With PBEsol+D3(BJ), we obtain for K2AlH5 (#123) a unit cell volume of 112.1 Å³ and a number of formula units Z of 1.

Calculations on ZrMoP2 (P-6m2) with PET-OMAD-S (machine-learned potential) yield a unit cell volume of 63.69 Å³ and a number of formula units Z of 1.